r²SCAN gives senarmontite (Sb2O3) an E_f of -1.41 eV/atom. In the lab, Sb2O3 (Fd-3m) shows a formation enthalpy of -708.8 kJ/mol (cubic, 298 K).